At the r²SCAN+rVV10 level, P-3m1 Ag2BaS2(0001) grown on P-3m1 BaMg2P2(0001) shows a work of separation of 1.59 J/m², a shortest film–substrate distance of 2.52 Å and an interface dipole barrier of 0.417 eV.